DFT results

| formula | space group | case | functional | remark | binding energy E$_{b}$ for Ge$_\text{La}$′ + O$_\text{i}$′′ → (Ge$_\text{La}$-O$_\text{i}$)′′′ (positive if bound) [eV] |
|---|---|---|---|---|---|
| hexagonal La2O3 | P-3m1 | Ge on La's site next to interstitial O | r2SCAN meta-GGA | the host may rearrange around Ge_La–O_i(-3) | 0.40 |